Computed values

crystal; space group; theory; calculated smallest direct band-gap energy Eg,dir [eV]; calculated electronic band gap Eg with SOC included [eV]
tetragonal ordered CdTe0.5Se0.5; P-4m2; r2SCAN+rVV10; 0.92; 0.70